Simulation summary

Calculations on CuAu$_3$Ga (P-1, #2) with DFT (r2SCAN) yield a unit cell volume (Z = 2) of 158.8 Å³.

Calculations on Ge$_2$Si$_{11}$ (Pnma, #62) with hybrid DFT (HSE06) yield a unit cell volume (52 atoms) of 1076 Å³.